Simulation summary

PBEsol+DMFT run on tetragonal CoGaGe (space group P4/nmm), -1.2% equibiaxial strain in (001) finished: linear specific heat coefficient γ = 5.022 mJ/(mol K²)
PBEsol+DMFT run on tetragonal NbAg3 (space group P4/nmm) finished: linear specific heat coefficient γ = 5.424 mJ/(mol K²)
PBEsol+DMFT run on SmCo2P2 (space group I4/mmm), -1.6% uniaxial strain along [001] finished: linear specific heat coefficient γ = 33.075 mJ/(mol K²)
PBEsol+DMFT run on tetragonal MoIr3Al2 (space group P4/mmm) finished: linear specific heat coefficient γ = 3.582 mJ/(mol K²)
PBEsol+DMFT run on Ru3Co3Ni2 (space group Pmm2) finished: linear specific heat coefficient γ = 63.896 mJ/(mol K²)
PBEsol+DMFT run on tetragonal Hf5CoZn4 (space group P4/mmm) finished: linear specific heat coefficient γ = 13.85 mJ/(mol K²)
PBEsol+DMFT run on Mg4RuAg3 (space group P4/mmm) finished: linear specific heat coefficient γ = 12.328 mJ/(mol K²)
PBEsol+DMFT run on rhombohedral Sr2PtCo3 (space group R-3m) finished: linear specific heat coefficient γ = 206.46 mJ/(mol K²)
PBEsol+DMFT run on B19 TiPt, +1% equibiaxial strain in (001) finished: linear specific heat coefficient γ = 6.036 mJ/(mol K²)
PBEsol+DMFT run on monoclinic TiMo8(100) surface (space group C2/m), slab thickness = 6.0 Å finished: linear specific heat coefficient γ = 28.728 mJ/(mol K²)
PBEsol+DMFT run on orthorhombic HfCoGe (space group Pnma) finished: linear specific heat coefficient γ = 6.579 mJ/(mol K²)
PBEsol+DMFT run on hexagonal CaRh3GaGe (space group P-6m2) finished: linear specific heat coefficient γ = 6.696 mJ/(mol K²)